Simulation summary

r²SCAN shifted to the HSE06 gap predicts that Ce2CaPN5 (I4/mcm, no. 140) has a long-wavelength index of refraction of 3.04, an electronic part of the relative permittivity (ε_el) of 9.22, a refractive index n (λ = 589 nm) of 3.89, a zero-frequency electronic birefringence Δn(0) of 0.227, a birefringence value (Δn) at λ = 589 nm of 0.564 and a photon energy hν at the 1 per micron onset of direct absorption of 1.86 eV.

r²SCAN+rVV10 shifted to the HSE06 gap gives PuBi2K3S6 (C2/m, no. 12) a long-wavelength index of refraction of 2.34, an electronic part of the relative permittivity (ε_el) of 5.46, a refractive index n (λ = 589 nm) of 2.44, a zero-frequency electronic birefringence Δn(0) of 0.180, a birefringence value (Δn) at λ = 589 nm of 0.215 and an Abbe number of 18.

r²SCAN+rVV10 shifted to the HSE06 gap predicts that CdPb2Br6 (P-3, no. 147) has a long-wavelength index of refraction of 2.18, an electronic part of the relative permittivity (ε_el) of 4.77, a refractive index n (λ = 589 nm) of 2.28, a zero-frequency electronic birefringence Δn(0) of 0.091, a birefringence value (Δn) at λ = 589 nm of 0.105 and an Abbe number of 17.

r²SCAN+rVV10 shifted to the HSE06 gap predicts that CsPbInCl6 (P312) has a long-wavelength index of refraction of 1.73, an electronic part of the relative permittivity (ε_el) of 2.98, a refractive index n (λ = 589 nm) of 1.76, a zero-frequency electronic birefringence Δn(0) of 0.034, a birefringence value (Δn) at λ = 589 nm of 0.038 and an Abbe number of 29.

r²SCAN+rVV10 shifted to the HSE06 gap gives C15H14N2OS2 (P-1, no. 2) a long-wavelength index of refraction of 1.87, an electronic part of the relative permittivity (ε_el) of 3.48, a refractive index n (λ = 589 nm) of 1.95, a zero-frequency electronic birefringence Δn(0) of 0.384, a birefringence value (Δn) at λ = 589 nm of 0.483 and an Abbe number of 11.

r²SCAN shifted to the HSE06 gap predicts that LiThPdIn (F-43m) has a long-wavelength index of refraction of 5.58, an electronic part of the relative permittivity (ε_el) of 31.2, a refractive index n (λ = 589 nm) of 3.39, a photon energy hν at the 1 per micron onset of direct absorption of 0.53 eV, a calculated blueshift of the absorption onset from the bandgap of 0.06 eV and a photon energy hν at the 10 per micron onset of direct absorption of 0.89 eV.

r²SCAN shifted to the HSE06 gap predicts that RhSc2K3O6 (C2/m, no. 12) has a long-wavelength index of refraction of 1.98, an electronic part of the relative permittivity (ε_el) of 3.91, a refractive index n (λ = 589 nm) of 2.02, a zero-frequency electronic birefringence Δn(0) of 0.131, a birefringence value (Δn) at λ = 589 nm of 0.149 and an Abbe number of 29.

r²SCAN shifted to the HSE06 gap+SOC gives SrRaTe2 (R-3m, no. 166) a long-wavelength index of refraction of 2.31, an electronic part of the relative permittivity (ε_el) of 5.34, a refractive index n (λ = 589 nm) of 2.50, a zero-frequency electronic birefringence Δn(0) of 0.012, a birefringence value (Δn) at λ = 589 nm of 0.023 and a photon energy hν at the 1 per micron onset of direct absorption of 2.69 eV.

r²SCAN shifted to the HSE06 gap predicts that Ca3SrF8 (Pm-3m, no. 221) has a long-wavelength index of refraction of 1.46, an electronic part of the relative permittivity (ε_el) of 2.14, a refractive index n (λ = 589 nm) of 1.47, an Abbe number of 110, a photon energy hν at the 1 per micron onset of direct absorption of 9.47 eV and a calculated blueshift of the absorption onset from the bandgap of 0.23 eV.

r²SCAN+U shifted to the HSE06 gap predicts that Sr2CrTaO6 (I4/m) has a long-wavelength index of refraction of 2.08, an electronic part of the relative permittivity (ε_el) of 4.34, a refractive index n (λ = 589 nm) of 2.13, a zero-frequency electronic birefringence Δn(0) of 0.011, a birefringence value (Δn) at λ = 589 nm of 0.012 and an Abbe number of 31.

r²SCAN shifted to the HSE06 gap gives K2CaS2O8 (R-3m, no. 166) a long-wavelength index of refraction of 1.61, an electronic part of the relative permittivity (ε_el) of 2.59, a refractive index n (λ = 589 nm) of 1.62, a zero-frequency electronic birefringence Δn(0) of 0.002, a birefringence value (Δn) at λ = 589 nm of 0.002 and an Abbe number of 84.

r²SCAN+rVV10 shifted to the HSE06 gap gives ZrMgLi2Te4 (P2/m, no. 10) a long-wavelength index of refraction of 3.44, an electronic part of the relative permittivity (ε_el) of 11.8, a refractive index n (λ = 589 nm) of 4.00, a zero-frequency electronic birefringence Δn(0) of 0.832, a birefringence value (Δn) at λ = 589 nm of 0.907 and a photon energy hν at the 1 per micron onset of direct absorption of 0.51 eV.